Calculated properties

## AgPdAuF6 (space group P42nm), holes
r2SCAN with spin–orbit coupling results
remark: The undoped crystal's own electrons and holes change the coefficient by 10 μV/K or more up to 10¹⁸ per cm³ at 300 K, up to 10²⁰ at 600 K and up to 10²¹ at 900 K, and the second set's often at heavier doping and lower temperature too. Those values, of which some even have their sign reversed, hang on the gap, and on giving electrons and holes the same relaxation time. r2SCAN usually makes a gap too narrow. HSE06 gives these bands a gap of 1.04 eV; The holes are so heavy that they may hop rather than move in bands, which the calculation assumes
(S²σ/τ)_max at T = 300 K: 10 ×10¹⁰ W/(m K² s)
(S²σ/τ)_max at T = 600 K: 11 ×10¹⁰ W/(m K² s)
(S²σ/τ)_max at T = 900 K: 8.9 ×10¹⁰ W/(m K² s)

## Cu$_2$HfS$_3$ (space group P2$_1$/m), conduction electrons
HSE06 with spin–orbit coupling results
(S²σ/τ)_max at T = 300 K: 14 ×10¹⁰ W/(m K² s)
(S²σ/τ)_max at T = 600 K: 23 ×10¹⁰ W/(m K² s)
(S²σ/τ)_max at T = 900 K: 29 ×10¹⁰ W/(m K² s)

## Ba$_8$Rh$_2$Au$_3$ (space group C2/m), neutral V$_{Rh}$ defect, rhodium chemical potential at its upper limit
r2SCAN results
formation energy without structural relaxation: 0.60 eV
net moment change: 0.3 Bohr magnetons

## EuSbO$_2$Cl (space group Cmcm)
r2SCAN with spin–orbit coupling results
spin magnetisation: 0.89 T

## Ti$_3$NbC$_4$ (space group Cmmm)
r2SCAN results
remark: metallic, and in good metals electrons carry most of the heat
electronic part of the thermal conductivity at 300 K derived from the electrical resistivity via the W–F law: 46 W m⁻¹ K⁻¹
K/G: 1.33
longitudinal wave velocity: 9.89 km s⁻¹
transverse sound velocity: 6.06 km s⁻¹
average sound velocity: 6.69 km s⁻¹
Debye temperature: 912 K
minimum phonon thermal conductivity: 2.6 W m⁻¹ K⁻¹

## Sr$_2$Ni$_3$Al$_9$ (space group C2/c)
r2SCAN results
orbital-resolved DOS at E$_F$ for Sr 4d (eV⁻¹ per Sr atom): 0.35
orbital-resolved DOS at E$_F$ for Ni 3d (eV⁻¹ per Ni atom): 0.16
orbital-resolved DOS at E$_F$ for Al 3p (eV⁻¹ per Al atom): 0.14

## perovskite sodium uranate(V)
HSE06 results
computed band gap: 3.78 eV

## SrSn$_{0.25}$Ti$_{0.75}$O$_3$–Ba$_{0.5}$Pb$_{0.5}$Zr$_{0.75}$Ge$_{0.25}$O$_3$ heterointerface, pseudomorphic on KTaO$_3$(001)
a dielectric-dependent hybrid with spin–orbit coupling results
remark: this method failed a lab check: barrier for electrons
conduction band offset E$_c$(second layer) − E$_c$(first layer): 1.55 eV

## In$_3$GaO$_6$ (space group R-3), Ga$_{In}$ defect
r2SCAN with HSE06 band edges results
no-phonon line energy for electron trapping by the defect in charge state +1: 2.28 eV
Franck–Condon relaxation energy on electron trapping by the +1 charge state: 1.06 eV
average phonon energy ⟨ħω⟩ for electron trapping at a defect of charge +1: 45 meV
HR factor S, lower limit (e⁻ capture, charge state +1): 23.8
classical energy barrier to non-radiative electron capture by the defect in charge state +1: 0.35 eV
emission peak energy for radiative electron capture in charge state +1: 1.22 eV

## hexagonal iron germanide
r2SCAN0 results
heat of formation: 0.06 eV per atom

## Fr2KGdF6 (space group P-1)
HSE06 results
computed band gap: 7.89 eV

## Cd$_3$AsI$_2$Br (space group Pm), 300 K
r2SCAN+rVV10 results
cubic force at classical thermal amplitudes (% of harmonic): 26
percentage contribution of four-phonon processes to the scattering of heat-carrying phonons: 41
percentage contribution of tunneling to thermal conductivity: 19

## LaAuIn5 (space group P4/mmm)
r2SCAN results
plasma frequency ω$_p$: 5.18 eV
Fermi velocity v$_F$ (rms): 8.16 ×10⁵ m/s
product of resistivity and mean free path: 16.0 ×10⁻¹⁶ Ω m²
min. plasma freq.: 4.41 eV
largest intraband plasma frequency: 5.53 eV
product of bulk resistivity and mean free path (ρ$_{0λ}$) along the optimal axis: 14.3 ×10⁻¹⁶ Ω m²

## Ag$_2$HgGeS$_4$ (space group I-42m), Hg$_{Ag}$ defect, optimal growth conditions for forming the defect
r2SCAN with HSE06 band edges results
E$_f$(q = +1, E$_F$ = E$_{VBM}$): -0.69 eV
E$_f$(q = 0, E$_F$ = E$_{VBM}$): 0.53 eV
E$_f$(q = -1, E$_F$ = E$_{VBM}$): 2.52 eV

## Mg$_4$Au$_2$Ga (space group R-3m)
r2SCAN results
reflectance at 450 nm: 81 %
reflectance at 550 nm: 82 %
reflectance at 633 nm: 80 %
reflectance at 650 nm: 79 %

## Ti$_3$Ta$_2$Mn$_3$ (space group Immm)
r2SCAN results
computed band gap: 0.00 eV

## ZrGaAl2 (space group I4/mmm)
HSE06 results
volume: 17.5 Å3/atom

## ZrAuGa (space group P-6m2)
r2SCAN results
4d-projected electron count per Zr site in the occupied bands: 3.0
E$_F$-referenced center of mass of the occupied Zr 4d partial DOS: -2.46 eV
5d-projected electron count per Au site in the occupied bands: 9.4
E$_F$-referenced center of mass of the occupied Au 5d partial DOS: -5.63 eV
4s-projected electron count per Ga site in the occupied bands: 1.2
E$_F$-referenced center of mass of the occupied Ga 4s partial DOS: -7.18 eV

## wurtzite AlN (space group P63mc), S on N's site
PBE0 results
(+1/0) defect level above the top of the valence band: 5.67 eV

## ZrTi2Rh3 (space group P4/mmm)
r2SCAN results
electric field gradient V$_{zz}$ at Zr: -7.93 ×10²¹ V/m²
EFG asymmetry parameter η at the Zr site: 0.00
abs(C$_Q$) for Zr: 33.8 MHz
highest Zr NQR frequency: 10.1 MHz
electric field gradient V$_{zz}$ at Ti: 1.03 ×10²¹ V/m²
EFG asymmetry parameter η at the Ti site: 0.00

## HfZrN$_2$I$_2$ (space group Pmm2)
r2SCAN+rVV10 results
effective mass of holes in the a direction: 0.18 m0
hole mass parallel to the c-axis: 1.4 m0
m$_h$* along b: 1.8 m0

## Al$_4$Te$_3$SeAt$_4$ (space group P1), at a pressure of 1 GPa
DD-PBE0 results
computed minimum direct band gap: 2.055 eV

## Mg8Ni2In3 (space group Cmmm)
r2SCAN results
CIE 1976 lightness: 87
a*: 0.00
colour coordinate b*: 0.00
chroma C*: 0.00

## ScAsSe (space group Pnma)
HSE06 results
computed band gap: 0.42 eV